Q: What does r2SCAN give for trigonal Ca₂AuZn₆ (space group P3̄m1, trigonal)?
A: The hyperbolic spectral bandwidth Δ(ħω) is 0.00 eV and the average interband dielectric loss factor ε″ over the 800–2500 nm band is 54.

Task: estimate the r2SCAN result for monoclinic CsSb₂F₁₁ (space group P2₁/c, monoclinic).
Answer: elastic constant C44 2.8 GPa, elastic constant C55 5.7 GPa, elastic constant C66 8.8 GPa, elastic constant C15 0.4 GPa, elastic constant C25 -0.7 GPa and elastic constant C35 1.2 GPa

Task: estimate the AM05 result for SrCu3Ag2 (space group P6/mmm).
Answer: volume per atom 18 A^3/atom

Task: estimate the r2SCAN+rVV10 result for monoclinic C₂H₅FeN₂O₃S (space group C2/c, monoclinic).
Answer: valence-band separation E_v1 − E_v2 within the VBM spin channel 0.00 eV

Task: estimate the PBEsol result for cubic Hf₄Ir₄Bi₃Sb (space group P4̄3m, cubic).
Answer: polycrystalline transverse sound velocity 2.089 km s⁻¹ and Debye temperature from elastic constants 250.9 K

Q: What does r2SCAN give for the (121) surface plane of triclinic Na₂HfSi₂O₇ (space group P1̄, triclinic)?
A: The surface energy is 1.2 J/m².

Q: What does r2SCAN give for monoclinic ordered Ba₀.₂₅Sr₀.₇₅ZrO₃ (space group Pm, monoclinic)?
A: The spontaneous electric polarisation (P_s) is 3.0 μC/cm2, the upper-bound estimate of the polarization reversal barrier E_b is 11.5 meV per atom, the upper bound on the polar well depth is 11.5 meV per atom, the intrinsic coercive field E_c (upper bound) is 66.9 MV/cm and the E_nonpolar − E_polar is 11.5 meV per atom.

Q: What does r2SCAN+rVV10 give for monoclinic K₂NpCl₆ (space group C2/m, monoclinic)?
A: The hole effective density of states (Nv) at room temperature is 6.7e+20 per cm³, the valence-band separation E_v1 − E_v2 within the VBM spin channel is 0.00 eV and the absolute energy difference between the majority- and minority-spin VBMs is 1.27 eV.

Q: What does HSE06 give for orthorhombic BaMnO₂At (space group Cmcm, orthorhombic)?
A: The calculated band gap is 3.2 eV.

Q: What does r2SCAN+rVV10 give for La3YAs4 (space group Cmmm)?
A: The percentage of solar radiation absorbed by an opaque slab is 64 %, the luminous transmittance T_lum for a 10 nm thin film is 45 %, the hyperbolic spectral bandwidth Δ(ħω) is 0.00 eV and the average interband dielectric loss factor ε″ over the 800–2500 nm band is 9.1.

Q: What does r2SCAN give for monoclinic La₄YN₄ (space group C2/m, monoclinic)?
A: The ⟨V_Bader⟩(La) is 23.9 Å^3, the ⟨V_Bader⟩(Y) is 13.9 Å^3 and the ⟨V_Bader⟩(N) is 16.3 Å^3.

Task: estimate the r2SCAN result for tetragonal ordered Hf₁.₅Ti₀.₅Zn (space group P4/mmm, tetragonal).
Answer: ħω_p 2.50 eV, rms band velocity at the Fermi level 2.70 ×10⁵ m/s, ρ_0 × λ 22.7 ×10⁻¹⁶ Ω m², minimum plasma energy ħω_p 1.70 eV, largest principal plasma frequency 2.81 eV and product of bulk resistivity and mean free path (ρ_0λ) along the optimal axis 18.4 ×10⁻¹⁶ Ω m²

Q: What does PET-OMat-S (machine-learned potential) give for the (001) surface plane of orthorhombic ZrPdGe (space group Pnma, orthorhombic) (slab thickness = 11.5 Å)?
A: The surface energy is 1.9 J/m².

Q: What does HSE06 give for gurimite (Ba₃V₂O₈) (+1% (0001) biaxial strain)?
A: The relative change in the (0001) interplanar spacing is -0.661 %.

Q: What does r2SCAN+rVV10 give for trigonal Co₁₂Al₁₁CdSi₆ (space group P31m, trigonal)?
A: The D(E) averaged from about 0.4 eV below to about 0.4 eV above E_F is 0.585 states/eV per atom.

Task: estimate the r2SCAN result for tetragonal ordered Mg₀.₂₅Hg₀.₂₅Zn₀.₅S (space group I4̄2m, tetragonal).
Answer: root-mean-square displacement of magnesium along the c axis at 298 K 0.105 Å, square root of the mean-square displacement (MSD) of Mg along an axis normal to c at 298 K 0.112 Å, root-mean-square displacement of mercury along the c axis at 298 K 0.130 Å, square root of the mean-square displacement (MSD) of Hg along an axis normal to c at 298 K 0.144 Å, root-mean-square displacement of zinc along the c axis at 298 K 0.111 Å and square root of the mean-square displacement (MSD) of Zn along an axis normal to c at 298 K 0.112 Å

Task: estimate the r2SCAN result for PrPdIn2 (space group I4mm).
Answer: average partial charge on praseodymium by Bader partitioning 1.42 e, average partial charge on palladium by Bader partitioning -1.06 e and average partial charge on indium by Bader partitioning -0.18 e

Task: estimate the r2SCAN result for orthorhombic Ag₈SiSe₆ (space group Pmn2₁, orthorhombic).
Answer: EFG tensor eigenvalue V_zz for Si 0.71 ×10²¹ V/m² and asymmetry parameter η of the Si EFG tensor 0.50

Q: What does r2SCAN+rVV10 give for SrB2Se6 (space group Cmce)?
A: The linear pressure coefficient of E_g is -145 meV/GPa, the calculated band gap volume deformation potential is 3.88 eV, the calculated logarithmic volume derivative of the minimum direct bandgap is 1.73 eV and the bulk modulus is 26.7 GPa.

Task: estimate the r2SCAN+rVV10 result for tetragonal MgAl (space group P4/mmm, tetragonal).
Answer: mass per unit volume 2.27 g/cm3, energy above the lowest-energy combination of other phases 22 meV per atom, cohesive energy 2.77 eV atom⁻¹ and DOS at E_F 0.37 per eV per atom

Task: estimate the r2SCAN result for the (102) surface plane of anti-ThCr2Si2-type La₂BiO₂.
Answer: WF 3.1 eV

Task: estimate the r2SCAN result for trigonal SrPdPtO₆ (space group P312, trigonal).
Answer: effective mass of electrons in the (001) plane 2.3 m_e

Q: What does HISS give for Zn on the Ga site (Zn_Ga) (next to 1 In, 1 S and 2 Se) in a sheet of ordered In₀.₂₅Ga₀.₇₅Se₀.₇₅S₀.₂₅ (1 out of 12) (remark: doubtful)?
A: The ionization potential is 6.4 eV.

Task: estimate the B3LYP result for alpha′-NaV₂O₅.
Answer: V spin moment 0.38 μB